Compound; Symmetry; Case; Functional; Remark; Result
tetragonal Mg3Pd2Ga; P4/mmm; -; DFT-r2SCAN; -; "electric field gradient (EFG) V_zz at palladium nuclei 0.94 ×10²¹ V/m²; quadrupole asymmetry parameter for palladium 0.00; size of the Pd NMR quadrupolar coupling C_Q 15.1 MHz; highest zero-field quadrupole resonance frequency of the Pd nuclei 4.52 MHz; electric field gradient (EFG) V_zz at gallium nuclei -0.75 ×10²¹ V/m²; quadrupole asymmetry parameter for gallium 0.00"
trirutile zinc antimonate; -; missing oxygen atom, 4f (0.31, 0.31, 0), growth limit minimizing the defect's ΔH_f; r2SCAN with HSE06 band edges; -; formation energy (charge +2, Fermi level at VBM) -2.61 eV
tetragonal CaFe4Al8; I4/mmm; -; DFT-r2SCAN; -; atomic volume 14.8 A^3/atom
a-Si0.247C0.753:H (11 at.% H, ρ = 2.117 g/cm³); -; -; r2SCAN+rVV10; "a learned potential made the glass; this method failed its lab check; its conductivities tend to be low"; "κ_AF at 100 K 0.389 W/(m K); κ_AF at 150 K 0.604 W/(m K); κ_AF at 200 K 0.767 W/(m K); κ_AF at 250 K 0.886 W/(m K); κ_AF at 400 K 1.09 W/(m K); κ_AF at 500 K 1.16 W/(m K)"
tetragonal FeAu8; I4/mmm; -; DFT-r2SCAN; -; ρλ figure of merit along the worst transport axis 16.4 ×10⁻¹⁶ Ω m²
trigonal SrMg5Sb4; P-3m1; -; r2SCAN+rVV10; -; "in-plane (ab) electron effective mass 0.24 mₑ; electron effective mass m_e* along the c direction 1.0 mₑ"
monoclinic lithium holmium tetraphosphate; C2/c; -; DFT-r2SCAN; -; "high-frequency edge of the phonon DOS 1348 1/cm; ω_LO,max at Γ 1339 1/cm; DOS-weighted average phonon frequency ω_av 531 1/cm; T_D derived from the average phonon frequency 1018 K; max. phononic bandgap width 107 1/cm; E_ZPE 98.7 meV/atom"
Rb3Y2SbTe6; C2/m; -; DFT-HSE06; -; calculated E_g 2.45 eV